Calculated properties

## Sr<sub>2</sub>CdO<sub>2</sub>Br<sub>2</sub> (C2/m)
r2SCAN results
average Bader volume of Sr: 18.8 Å^3
average Bader volume of Cd: 18.5 Å^3
average Bader volume of O: 16.4 Å^3
average Bader volume of Br: 36.9 Å^3

## potassium neptunium tantalum oxide (K<sub>2</sub>NpTaO<sub>6</sub>) (Fm-3m)
r²SCAN+U results
energy above hull (E<sub>hull</sub>): 35 meV/atom
calculated density: 6.93 g/cm3

## Cs4KAu5 (P4/mmm)
r2SCAN results
Cs 5p electron count per atom (filled states): 6.0
Cs 5p-band center vs. VBM (occupied states): -9.12 eV
K 3p electron count per atom (filled states): 6.0
K 3p-band center vs. VBM (occupied states): -14.21 eV
Au 5d electron count per atom (filled states): 9.9
Au 5d-band center vs. VBM (occupied states): -2.70 eV

## GeSb<sub>3</sub> (R-3m)
r²SCAN+rVV10 results
bulk modulus K: 38 GPa

## Ag<sub>4</sub>TiTe<sub>2</sub>S<sub>2</sub> (C2)
PBEsol results
bulk modulus K: 53 GPa

## C54 titanium digermanide (Fddd)
HSE06 results
lowest zone-centre optic mode frequency (negative when imaginary): 96.04 cm^-1

## LaB<sub>2</sub>O<sub>4</sub>F (Pbca)
r2SCAN results
electron density-of-states effective mass: 28 mₑ
CB effective density of states at 300 K: 3.8e+21 cm⁻³
energy difference between the first and second conduction bands: 0.00 eV
m<sub>h</sub>*: 4.1 mₑ
hole density-of-states effective mass: 5.1 mₑ
effective density of states for holes at T = 300 K: 2.9e+20 cm⁻³

## a-Si<sub>0.58</sub>Mg<sub>0.21</sub>P<sub>0.21</sub>O<sub>x</sub>
r²SCAN+rVV10 results
remark: a learned potential made the glass
mass density (ρ): 2.470 g/cm3
tensile modulus: 68.590 GPa
mean coordination of the cations: 4.129
mean bond length: 1.696 angstrom
E<sub>form</sub>: -2.821 eV atom⁻¹

## AlVO4 (P-1), Al vacancy, site 2i at 0.46 0.38 0.71, in the growth that favours it most
r²SCAN with HSE06 band edges results
remark: further charges may be stable
E<sub>f</sub>(q = +3, E<sub>F</sub> = E<sub>VBM</sub>): 4.54 eV
E<sub>f</sub>(q = +2, E<sub>F</sub> = E<sub>VBM</sub>): 4.34 eV
E<sub>f</sub>(q = +1, E<sub>F</sub> = E<sub>VBM</sub>): 4.51 eV
E<sub>f</sub>(q = 0, E<sub>F</sub> = E<sub>VBM</sub>): 5.33 eV
E<sub>f</sub>(q = -1, E<sub>F</sub> = E<sub>VBM</sub>): 7.07 eV
E<sub>f</sub>(q = -2, E<sub>F</sub> = E<sub>VBM</sub>): 9.12 eV

## bismuth aluminum sulfide (BiAlS<sub>3</sub>) (P2<sub>1</sub>/c)
r²SCAN+SOC results
intrinsic thermopower at 900 K: 293 μV K⁻¹

## lanthanum copper selenide (LaCuSe<sub>2</sub>) (P2/m)
r²SCAN+rVV10 shifted to the HSE06 gap results
long-wavelength refractive index: 2.80
ion-clamped dielectric constant: 7.85
n at 589 nm: 3.33
long-wavelength birefringence: 0.063
optical birefringence at 589 nm: 0.323
direct absorption edge (α = 1 μm⁻¹): 2.07 eV

## Cd<sub>2</sub>PAt (I-42d)
r²SCAN+rVV10 results
ΔE<sub>f</sub>: -0.28 eV atom⁻¹

## Na<sub>5</sub>Nd<sub>4</sub>Ge<sub>4</sub>O<sub>16</sub>F (I-4)
r2SCAN results
remark: signs depend on the cell's orientation
electronic contribution to the Pockels coefficient r<sub>63</sub>: -0.01 pm/V
electronic contribution to the Pockels coefficient r<sub>41</sub>: -0.01 pm/V
electronic contribution to the Pockels coefficient r<sub>13</sub>: 0.13 pm/V
electronic contribution to the Pockels coefficient r<sub>51</sub>: 0.12 pm/V

## C<sub>13</sub>H<sub>14</sub>N<sub>6</sub>O<sub>2</sub> (P-1)
r²SCAN+rVV10 results
energy above hull (E<sub>hull</sub>): 248 meV/atom
cohesion energy: 4.88 eV atom⁻¹
calculated density: 1.50 g/cm3

## HfNbSiN (R3m)
PBEsol results
mean atomic volume: 14.2 Å3/atom

## Ga<sub>4</sub>Al<sub>2</sub>As<sub>3</sub>P<sub>3</sub> (P3m1)
WC results
conduction-band effective mass: 0.10 mₑ